First-principles data

epsilon1-Cu3Ge in Pmmn, neutral Cu vacancy, site 2a at 0.25 0.25 0.16, Cu-rich / r²SCAN / formation enthalpy: 0.4 eV